First-principles data

crystal, space group, case, lab value, functional, B_0 [GPa]
NpTaO4, C2/c, -, -, DFT (r2SCAN), 147
L12 Pd₃Cr, -, -, -, DFT (r2SCAN), 169
CuAu6Al, I4/mmm, -, -, DFT (r2SCAN), 151
BaRhO6Br, P312, on the lattice of BaRhO6I, -, DFT (PBEsol), 70
Co₂Sc₃Ge₃, #63, -, -, r2SCAN+rVV10, 119
Hf₃Rb₂OF₁₂, #166, -, -, DFT (r2SCAN), 66
Zn₄Se₃Te, #156, -, -, Stillinger-Weber (force field), 76
B2 MgAg, Pm-3m, -, "bulk modulus = 67.6 GPa (beta', single crystal, 150 K, from single-crystal elastic constants)", DFT (PBEsol), 73